Simulation summary

Crystal; Symmetry; Theory; Result
mercury(II) sulfate (HgSO4); Pmn2_1; r2SCAN+rVV10; "volume of the conventional unit cell (12 atoms) 150.8 Å³; volume per atom 12.57 Å³"
diyttrium triselenide (Y2Se3); Fddd; r2SCAN+rVV10; conventional cell volume (80 atoms) 2286 Å³
HgSn2PbSe4; P2/m; PET-OMat-S (machine-learned potential); "cell volume V 220.7 Å³; number of formula units Z 1; volume per atom 27.59 Å³"
Bi4Se7S; Cm; PET-OMAD-S+D3(BJ) (machine-learned potential); "unit-cell volume 588.9 Å³; number of formula units Z 2"
PtRu9; P-6m2; GFN1-xTB (tight binding); unit cell volume (Z = 1) 145.6 Å³
NaAgAl2O4; Pc; HSE06; "unit cell volume (Z = 2) 201.9 Å³; volume per atom 12.62 Å³"
PtRu2; P6_3/mmc; vdW-DF-cx; unit cell volume (6 atoms) 84.16 Å³
AgBSe2; C2/m; r2SCAN+rVV10; "unit cell volume 384.8 Å³; number of atoms in the cell 16; volume per atom 24.05 Å³"
MgZnO2; I41/amd; r²SCAN; "cell volume 152.2 Å³; number of formula units Z 4; volume per atom 9.510 Å³"
Zn2FeCr3O8; R-3m; r2SCAN+U; "cell volume V (hexagonal axes, 42 atoms) 438.1 Å³; volume per atom 10.43 Å³"
Zn4CdSe3Te2; R3m; HISS; "unit cell volume (hexagonal axes) 781.5 Å³; number of atoms in the cell 30"
Al5Y2C5; P-6m2; PBEsol; "unit-cell volume 158.9 Å³; number of atoms in the cell 12"